Simulation summary

compound	space group	method	result
NbFeAl	P-62m, hexagonal	DFT-r2SCAN	mean net atomic charge of Nb from Bader analysis 0.69 e; mean net atomic charge of Fe from Bader analysis -1.78 e; mean net atomic charge of Al from Bader analysis 1.09 e
W3Al	Cmcm, orthorhombic	DFT-r2SCAN	mean net atomic charge of W from Bader analysis -0.50 e; mean net atomic charge of Al from Bader analysis 1.51 e